With r2SCAN+U, we obtain for melilite-type Ba$_{2}$CoGe$_{2}$O$_{7}$ (at 600 K) a lattice thermal conductivity of 1.3 W/(m K), an isotopically pure lattice thermal conductivity of 1.3 W/(m K), a lattice thermal conductivity in 100 nm grains of 1.1 W/(m K), a lattice thermal diffusivity of 0.54 mm²/s, an isochoric heat capacity of 2.35 MJ/(m³ K) and a heat capacity weighted anharmonic linewidth percent of frequency of 7.1.
With r2SCAN, we obtain for Sr$_{3}$EuRhO$_{6}$ (R$\bar{3}$c) (at 600 K) a lattice thermal conductivity (a) of 1.9 W/(m K), a lattice thermal conductivity (b) of 1.9 W/(m K) and a lattice thermal conductivity (c) of 3.1 W/(m K).
Calculations on MgZn$_{3}$S$_{4}$ (Pm) (at 300 K) with r2SCAN yield a lattice thermal conductivity (a) of 17 W/(m K), a lattice thermal conductivity (b) of 18 W/(m K) and a lattice thermal conductivity (c) of 14 W/(m K).
Calculations on TiVO$_{4}$ (Cm) (at 300 K) with r2SCAN+U yield a lattice thermal conductivity (a) of 9.1 W/(m K), a lattice thermal conductivity (b) of 14 W/(m K) and a lattice thermal conductivity (c) of 15 W/(m K).
With r2SCAN, we obtain for CaAl2S4 (Fddd) (at 600 K) a lattice thermal conductivity (a) of 2.0 W/(m K), a lattice thermal conductivity (b) of 1.4 W/(m K) and a lattice thermal conductivity (c) of 0.89 W/(m K).
With r2SCAN, we obtain for In$_{2}$O(PO$_{4}$) (P$\bar{1}$) (at 600 K) a lattice thermal conductivity of 2.1 W/(m K), an isotopically pure lattice thermal conductivity of 2.1 W/(m K), a lattice thermal conductivity in 100 nm grains of 1.7 W/(m K), a lattice thermal diffusivity of 0.70 mm²/s, an isochoric heat capacity of 2.94 MJ/(m³ K) and a heat capacity weighted anharmonic linewidth percent of frequency of 4.5.
With r2SCAN+rVV10, we obtain for InSbTe3 (P21/m) (at 300 K) a lattice thermal conductivity of 1.2 W/(m K), an isotopically pure lattice thermal conductivity of 1.2 W/(m K), a lattice thermal conductivity in 100 nm grains of 0.85 W/(m K), a lattice thermal diffusivity of 0.92 mm²/s, an isochoric heat capacity of 1.26 MJ/(m³ K) and a heat capacity weighted anharmonic linewidth percent of frequency of 3.8.
With r2SCAN, we obtain for ScAsO$_{3}$ (C2/c) (at 300 K) a lattice thermal conductivity (a) of 6.2 W/(m K), a lattice thermal conductivity (b) of 3.8 W/(m K) and a lattice thermal conductivity (c) of 6.6 W/(m K).
With r2SCAN, we obtain for CuMg$_{2}$V$_{2}$O$_{8}$ (P2$_{1}$/c) (at 600 K) a lattice thermal conductivity of 3.2 W/(m K), an isotopically pure lattice thermal conductivity of 3.3 W/(m K), a lattice thermal conductivity in 100 nm grains of 2.7 W/(m K), a lattice thermal diffusivity of 0.95 mm²/s, an isochoric heat capacity of 3.42 MJ/(m³ K) and a heat capacity weighted anharmonic linewidth percent of frequency of 3.7.
With r2SCAN, we obtain for wurtzite-derived Zn$_{2}$PN$_{3}$ (at 600 K) a lattice thermal conductivity (a) of 13 W/(m K), a lattice thermal conductivity (b) of 12 W/(m K) and a lattice thermal conductivity (c) of 15 W/(m K).
Calculations on CuBe$_{2}$GaS$_{4}$ (I$\bar{4}$2m) (at 300 K) with r2SCAN yield a lattice thermal conductivity of 20 W/(m K), an isotopically pure lattice thermal conductivity of 21 W/(m K), a lattice thermal conductivity in 100 nm grains of 8.4 W/(m K), a lattice thermal diffusivity of 9.7 mm²/s, an isochoric heat capacity of 2.07 MJ/(m³ K) and a heat capacity weighted anharmonic linewidth percent of frequency of 0.78.
With r2SCAN+rVV10, we obtain for Ba$_{5}$In$_{4}$Te$_{4}$S$_{7}$ (Imm2) (at 300 K) a lattice thermal conductivity (a) of 2.3 W/(m K), a lattice thermal conductivity (b) of 0.76 W/(m K) and a lattice thermal conductivity (c) of 0.98 W/(m K).